{"compound": "MgHgSn₂As₄", "space_group": "I-4", "system": "H interstitial (Hᵢ)", "method": "r²SCAN+rVV10 with HSE06 band edges", "(1+/0) level relative to the valence band maximum [eV]": 0.45, "(1+/0) level's depth below the conduction band minimum [eV]": 0.00}
{"compound": "C₁₂H₁₆CaK₂N₁₂O₁₆", "space_group": "C2/m", "system": "N vacancy (V(N)), site 4g at 0 0.15 0", "method": "HSE06", "remark": "further charges may be stable", "(1+/0) level relative to the valence band maximum [eV]": 3.18, "(1+/0) level's depth below the conduction band minimum [eV]": 3.02, "(0/1-) level relative to the valence band maximum [eV]": 5.12, "(0/1-) level's depth below the conduction band minimum [eV]": 1.08}
{"compound": "Mg₂InPN₄", "space_group": "Pmn2₁", "system": "antisite In on the Mg sublattice (In(Mg))", "method": "DD-RSH-CAM", "(1+/0) level relative to the valence band maximum [eV]": 3.86, "(1+/0) level's depth below the conduction band minimum [eV]": 0.05}
{"compound": "Zn₃P₂S₈", "space_group": "P-4n2", "system": "antisite Zn on the S sublattice (Zn(S)), site 8i at 0.02 0.75 0.86", "method": "r²SCAN with HSE06 band edges", "(2+/0) level relative to the valence band maximum [eV]": 2.20, "(2+/0) level's depth below the conduction band minimum [eV]": 1.25, "(0/1-) level relative to the valence band maximum [eV]": 2.63, "(0/1-) level's depth below the conduction band minimum [eV]": 0.83}
{"compound": "CaFe2O4-type BaLa₂O₄", "system": "O vacancy (V(O)), site 4c at 0.49 0.25 0.28", "method": "r²SCAN with HSE06 band edges", "remark": "further charges may be stable", "(2+/1+) level relative to the valence band maximum [eV]": 3.09, "(2+/1+) level's depth below the conduction band minimum [eV]": 1.45, "(1+/0) level relative to the valence band maximum [eV]": 4.31, "(1+/0) level's depth below the conduction band minimum [eV]": 0.23}
{"compound": "rutile SnO2", "space_group": "P42/mnm", "system": "Si on Sn's site", "method": "PBE0", "(1+/0) level relative to the valence band maximum [eV]": 0.87}
{"compound": "cubic HfV₂O₇", "space_group": "Pa-3", "system": "substitutional N impurity at the O site (N(O)), site 4b at 0.5 0.5 0.5", "method": "r²SCAN with HSE06 band edges", "(1+/0) level relative to the valence band maximum [eV]": 1.42, "(1+/0) level's depth below the conduction band minimum [eV]": 2.72, "(0/1-) level relative to the valence band maximum [eV]": 1.86, "(0/1-) level's depth below the conduction band minimum [eV]": 2.28}
{"compound": "RuC₄O₄", "space_group": "Ibam", "system": "O vacancy (V(O)), site 8j at 0.09 0.4 0", "method": "r²SCAN+rVV10 with HSE06 band edges", "(0/1-) level relative to the valence band maximum [eV]": 1.08, "(0/1-) level's depth below the conduction band minimum [eV]": 2.03, "(1-/2-) level relative to the valence band maximum [eV]": 1.69, "(1-/2-) level's depth below the conduction band minimum [eV]": 1.42}
{"compound": "clinoenstatite (MgSiO₃)", "space_group": "P2₁/c", "system": "Si interstitial (Siᵢ)", "method": "HSE06", "remark": "further charges may be stable", "(4+/2+) level relative to the valence band maximum [eV]": 2.92, "(4+/2+) level's depth below the conduction band minimum [eV]": 3.82, "(2+/0) level relative to the valence band maximum [eV]": 4.52, "(2+/0) level's depth below the conduction band minimum [eV]": 2.21}
{"compound": "LaInS₃", "space_group": "Pnma", "system": "substitutional Mg impurity at the La site (Mg(La))", "method": "r²SCAN with HSE06 band edges", "(1+/1-) level relative to the valence band maximum [eV]": 0.83, "(1+/1-) level's depth below the conduction band minimum [eV]": 0.96}
{"compound": "SrMgSbF", "space_group": "P4/nmm", "system": "substitutional Al impurity at the Mg site (Al(Mg))", "method": "r²SCAN with HSE06 band edges", "(1+/0) level relative to the valence band maximum [eV]": 1.67, "(1+/0) level's depth below the conduction band minimum [eV]": 0.02}
{"compound": "Ta₂O₃(TeO₃)₂", "space_group": "P2₁/c", "system": "H interstitial (Hᵢ)", "method": "DD-RSH-CAM", "(1+/1-) level relative to the valence band maximum [eV]": 4.55, "(1+/1-) level's depth below the conduction band minimum [eV]": 1.31}
{"compound": "chalcopyrite BeSiN₂", "system": "substitutional O impurity at the N site (O(N))", "method": "HSE06", "(1+/0) level relative to the valence band maximum [eV]": 4.80, "(1+/0) level's depth below the conduction band minimum [eV]": 0.07}
{"compound": "Ba3Bi2(PO4)4", "space_group": "C2/c", "system": "Bi on Ba's site, site 4e at 0 0.05 0.25", "method": "r²SCAN with HSE06 band edges", "(1+/0) level relative to the valence band maximum [eV]": 3.83, "(1+/0) level's depth below the conduction band minimum [eV]": 1.70}
{"compound": "hexagonal La2O3", "space_group": "P-3m1", "system": "F on O's site next to Si on La's site", "method": "r2SCAN", "remark": "some electrons of F_O–Si_La(-5) may be the host's own; F_O–Si_La(-5) may not be converged; the host may rearrange around F_O–Si_La(-5)", "(0/5-) level relative to the valence band maximum [eV]": 4.02}
{"compound": "sinoite (Si₂ON₂)", "system": "substitutional vanadium impurity at the Si site", "method": "HSE06", "(1+/0) level relative to the valence band maximum [eV]": 1.56, "(1+/0) level's depth below the conduction band minimum [eV]": 5.03, "(0/1-) level relative to the valence band maximum [eV]": 3.25, "(0/1-) level's depth below the conduction band minimum [eV]": 3.34, "(1-/2-) level relative to the valence band maximum [eV]": 6.26, "(1-/2-) level's depth below the conduction band minimum [eV]": 0.32}